MoVPtWSe8 (space group P2) was studied in r2SCAN+rVV10 (remark: doubtful: the cell and its end members may not have kept one structure), where its mixing enthalpy with respect to P2 MoVPt$_{2}$Se$_{8}$ and P2 MoVW$_{2}$Se$_{8}$ equals 31.34 meV per atom.